DFT results

Sn3TeSe2 [Immm]; r2SCAN+rVV10; colour CIELAB (L*): 86; colour CIELAB (a*): -3; colour CIELAB (b*): 1; colour CIELAB (C*): 3
CuSeS [P2/m]; r2SCAN; colour CIELAB (L*): 51; colour CIELAB (a*): 8; colour CIELAB (b*): -13; colour CIELAB (C*): 15